Calculated properties

When Cs$_{6}$RbSiAs$_{7}$S$_{15}$ (P1, #1) is calculated with r2SCAN+rVV10, the unit cell volume is 946.2 Å³ and the number of atoms in the cell is 30. We ran DFT-HSE06 on Re$_{2}$SiGe (P2$_{1}$, #4) and found that its conventional cell volume (8 atoms) is 112.0 Å³. We ran DFT-HSE06 on CaScTiO4F (Pnma) and found that its volume of the unit cell is 408.6 Å³ and its number of atoms in the cell is 32. We ran DFT-PBEsol on La4ZnCdAs8 (I-42m) and found that its unit cell volume is 666.6 Å³ and its number of formula units Z is 2.